{"compound": "β-trisilicon tetranitride", "space_group": "No. 176", "system": "magnesium on the silicon site neighboring oxygen in an interstitial position", "method": "PBE0", "remark": "Mg_Si–O_i can rearrange into a lower defect", "binding energy E_b for (Mg(Si)-O(i))′ from Mg(Si)′ + O(i)× (> 0 is attractive) [eV]": 1.06, "binding energy E_b for (Mg(Si)-O(i))′′ from Mg(Si)′′ + O(i)× (> 0 is attractive) [eV]": 0.69}